r2SCAN meta-GGA predicts that cubic ordered Sr0.5Ca0.5Pt2 [F-43m, no. 216] has an elastic constant (C11) of 201 GPa, an elastic constant (C12) of 108 GPa and an elastic constant (C44) of 68.3 GPa.